DFT results

## Pb3TiO4 (P4_2/mbc)
r2SCAN+U+rVV10 results
volume of the unit cell: 581.8 Å³
number of formula units Z: 4

## KCuTi2Se4 (R-3m)
DFT (r2SCAN) results
volume of the unit cell (hexagonal axes, 24 atoms): 500.6 Å³

## Rb3Cd2Br3Cl4 (Immm)
r2SCAN+rVV10 results
volume of the unit cell (Z = 2): 759.6 Å³

## LaIrGa2 (Cmcm)
DFT (r2SCAN) results
volume of the unit cell (16 atoms): 334.7 Å³
volume per atom: 20.92 Å³

## Mn2Fe5GaN8 (I4/mmm)
DFT (r2SCAN) results
volume of the unit cell (Z = 2): 301.4 Å³

## BiSBr (bismuth sulfobromide) (P2_1/m)
HSE06+D3 results
volume of the unit cell (6 atoms): 187.2 Å³

## NbNi3Se5 (Pnma)
r2SCAN+rVV10 results
volume of the unit cell (Z = 4): 629.6 Å³

## BaSrTeS (R3m)
HSE06+D3 results
volume of the unit cell (hexagonal axes): 398.0 Å³
number of formula units Z: 3

## Mg3CdNi2Te6 (Pm)
DFT (PBE) results
volume of the unit cell: 369.9 Å³
number of formula units Z: 1
volume per atom: 30.82 Å³

## ordered Ba0.5Sr0.5TiO3 (Pmm2)
optB88-vdW results
volume of the unit cell: 126.4 Å³
number of atoms in the cell: 10

## Pb2Mg4SSe5 (P3m1)
DFT (r2SCAN) results
volume of the unit cell: 349.9 Å³
number of atoms in the cell: 12
volume per atom: 29.16 Å³

## LiBC (lithium borocarbide) (P6_3/mmc)
DFT (PBEsol) results
volume of the unit cell: 45.68 Å³
number of atoms in the cell: 6

## SnFe3Ge2 (P6/mmm)
HISS results
volume of the unit cell: 100.4 Å³
number of atoms in the cell: 6

## Cd6TeO6F6 (R-3)
DFT (r2SCAN) results
volume of the unit cell (hexagonal axes): 755.8 Å³
number of atoms in the cell: 57
volume per atom: 13.26 Å³

## CaHg2Zn2Te5 (R3m)
PBE0-1/3 results
volume of the unit cell (hexagonal axes): 1017 Å³
number of atoms in the cell: 30

## KAg2CaTe4 (I4mm)
DFT (r2SCAN) results
volume of the unit cell (16 atoms): 469.9 Å³
volume per atom: 29.37 Å³